| compound | symmetry | theory | result |
|---|---|---|---|
| SnGe2 | C2/m | PET-MAD-S 1.6 (machine-learned potential) | unit-cell volume 647.5 Å³; number of atoms in the cell 24 |
| CaSc4Ni5 | P4/mmm | r²SCAN | conventional cell volume (Z = 1) 163.5 Å³ |
| Mg2Si | P4/nmm | LDA | volume of the unit cell 114.6 Å³; number of atoms in the cell 6 |
| HfV2SiC4 | P3m1 | r2SCAN-L | unit cell volume (8 atoms) 97.11 Å³ |
| ZrTiS4 | P2/c | PET-OMat-S (machine-learned potential) | cell volume 270.7 Å³; number of formula units Z 2; volume per atom 22.55 Å³ |
| Sr2AlSbO6 | P4/mmm | HSE06 | volume of the unit cell 118.7 Å³; number of formula units Z 1; volume per atom 11.87 Å³ |
| Ga2PAs | P3m1 | PET-MAD-S 1.6 (machine-learned potential) | cell volume V 86.02 Å³; number of formula units Z 1 |
| elpasolite Cs2KAlF6 | Fm-3m | HSE06 | unit cell volume 715.5 Å³; number of atoms in the cell 40 |